Calculations on alpha-cristobalite germanium oxide (space group P41212, no. 92) with DFT-PBEsol yield a cell volume of 178.3 Å³ and a number of formula units Z of 4.
With DFT (r2SCAN), we obtain for CrGeON (space group Pmc21, no. 26) a cell volume (Z = 2) of 108.6 Å³.
Calculations on AuGa3 (space group Fm-3m, no. 225) with DFT-PBE yield a cell volume (16 atoms) of 298.4 Å³ and a volume per atom of 18.65 Å³.
With r2SCAN+U, we obtain for MnW7Si16O48 (space group C2, no. 5) a cell volume (Z = 2) of 1764 Å³ and a volume per atom of 12.25 Å³.
With DFT-PBE, we obtain for Sr2HfNbO6 (space group I4/m, no. 87) a cell volume of 272.7 Å³ and a number of formula units Z of 2.
Calculations on Zr4FeCu3 (space group P4/mmm, no. 123) with DFT (r2SCAN) (remark: doubtful) yield a cell volume (Z = 1) of 137.1 Å³ and a volume per atom of 17.14 Å³.
Calculations on WAg (space group Cmmm, no. 65) with DFT-PBE yield a cell volume (4 atoms) of 66.97 Å³ and a volume per atom of 16.74 Å³.
With PET-OMat-S (machine-learned potential), we obtain for FeMnNi (space group Fmm2, no. 42) a cell volume (12 atoms) of 135.7 Å³ and a volume per atom of 11.31 Å³.
Calculations on LiCd4AlAs4 (space group P-42m, no. 111) with DFT (r2SCAN) yield a cell volume of 233.3 Å³, a number of formula units Z of 1 and a volume per atom of 23.33 Å³.
With PET-OMat-S (machine-learned potential), we obtain for germanium(IV) sulfide (GeS2) (space group I-42d, no. 122) a cell volume (Z = 4) of 306.8 Å³ and a volume per atom of 25.57 Å³.
With DFT-PBEsol, we obtain for A15 V3Pt a cell volume (Z = 2) of 107.4 Å³.
Calculations on Cs2NaCoH6 (space group P-3m1, no. 164) with DFT (r2SCAN) yield a cell volume of 179.8 Å³ and a number of formula units Z of 1.
Calculations on VBiO5 (space group C2/c, no. 15) with PET-OMat-S (machine-learned potential) yield a cell volume (Z = 4) of 465.0 Å³.
Calculations on Ni3Sb2As2 (space group P21/c) with DFT (r2SCAN) yield a cell volume (Z = 2) of 239.1 Å³.
Calculations on MnB4 (space group P21/c) with revPBE+D3 yield a cell volume (20 atoms) of 139.8 Å³.
Calculations on BaCuNiGa (space group R3m, no. 160) with DFT (LDA) yield a cell volume (hexagonal axes, 12 atoms) of 243.9 Å³.
With r2SCAN+rVV10, we obtain for NaBeP (space group P63/mmc) a cell volume (Z = 2) of 100.8 Å³ and a volume per atom of 16.80 Å³.
Calculations on tetragonal cuprous mercuric iodide with DFT-PBEsol yield a cell volume of 441.5 Å³ and a number of atoms in the cell of 14.
With DFT (r2SCAN), we obtain for Sm9Ga4 (space group I4/m, no. 87) a cell volume (26 atoms) of 723.1 Å³.
Calculations on InAlO3 (space group Cm, no. 8) with revPBE+D3 yield a cell volume (20 atoms) of 226.7 Å³.
Calculations on Cs2GaF5 (space group P4/mmm, no. 123) with DFT-PBEsol yield a cell volume of 169.6 Å³ and a number of atoms in the cell of 8.
With rVV10, we obtain for HfSSe (space group Cm, no. 8) a cell volume (30 atoms) of 729.2 Å³.
Calculations on TaVC2 (space group P4/mmm, no. 123) with DFT-PBEsol yield a cell volume of 40.10 Å³ and a number of formula units Z of 1.
With r2SCAN+U, we obtain for RbV2O5 (space group Cc, no. 9) a cell volume of 532.5 Å³ and a number of formula units Z of 4.
With HSEsol, we obtain for SrNdGaO4 (space group Aem2, no. 39) a cell volume of 354.2 Å³ and a number of formula units Z of 4.
Calculations on BiTa7O19 (space group P-6c2, no. 188) with r2SCANh yield a cell volume (54 atoms) of 668.5 Å³.
With DFT (r2SCAN), we obtain for Sr4BiV6WO22 (space group P1, no. 1) a cell volume (34 atoms) of 474.0 Å³.
With r2SCAN+rVV10, we obtain for BiIn3Br6 (space group P21/c, no. 14) a cell volume (Z = 2) of 682.8 Å³ and a volume per atom of 34.14 Å³.
With hybrid DFT (HSE06), we obtain for LaRhGe (space group P4/nmm, no. 129) a cell volume of 134.1 Å³ and a number of formula units Z of 2.
With SevenNet-0 (machine-learned potential), we obtain for ZrReSi (space group P-62m, no. 189) a cell volume of 147.1 Å³, a number of atoms in the cell of 9 and a volume per atom of 16.35 Å³.
With DFT-PBEsol, we obtain for LaCuGa (space group Imm2) a cell volume of 245.2 Å³ and a number of atoms in the cell of 12.
With DFT (r2SCAN), we obtain for CaZnSi (space group P63/mmc, no. 194) a cell volume of 126.2 Å³ and a number of formula units Z of 2.